We ran r²SCAN on Ba8Ag2AuN [P2/m] and found that its magnetization is 0.013 T and its Fermi-level spin polarization is 18 %. When a random alloy of Sb0.25Bi0.75 [R-3m] is calculated with r2SCAN+rVV10, the volume per atom is 34 Å^3/atom.